First-principles data

crystal, space group, system, theory, result
Al3NAs2, "I-4m2, #119", -0.75% [110] uniaxial strain, DFT-PBEsol, E_strained − E_unstrained 0.361 meV per atom; axial stress under uniaxial loading (tensile positive) -0.848 GPa
caesium hexachloroniobate(V) (CsNbCl6), "R-3m, #166", -, SCAN+rVV10, V/N 31 Å3/atom
RbGaSe2O8, "C2/m, #12", -, r²SCAN shifted to the HSE06 gap, long-wavelength refractive index 1.67; optical permittivity ε_opt 2.80; RI at 589 nm 1.69; static electronic birefringence 0.033; 589 nm birefringence 0.033; Abbe coefficient 50
hexacelsian (barium aluminum silicate), "P-3, #147", "(10-11)-oriented surface, top layer AlO, then O", DFT (r2SCAN), outward relaxation of surface O atoms relative to the slab center -0.08 Å; outward relaxation of surface Al atoms relative to the slab center -0.85 Å
U2AgK3S6, "C2/m, #12", -, r²SCAN+rVV10, net magnetic moment μ 0.3 μB per atom
Ba3Ga2Sb4, C2/c, -, r²SCAN+rVV10, formation energy relative to the convex hull 46 meV per atom; energy of cohesion 3.55 eV atom⁻¹; density 5.37 g cm⁻³; E_form (SOC) -0.889 eV atom⁻¹
Ga9Mg2Y, "P4/mmm, #123", -, DFT (r2SCAN), ρ × λ (worst axis) 11.3 ×10⁻¹⁶ Ω m²
In3AuY3Ge2, "P-62m, #189", -, DFT (r2SCAN), Ge-site Vzz -10.8 ×10²¹ V/m²; EFG asymmetry (Ge) 0.00; absolute value of the nuclear quadrupole coupling constant of germanium 51.2 MHz; highest nuclear quadrupole resonance frequency of germanium 8.53 MHz